Calculated properties

Within r2SCAN+rVV10, rock-salt lithium iodide is found to have a relative energy of the zinc-blende phase of 2 meV atom⁻¹.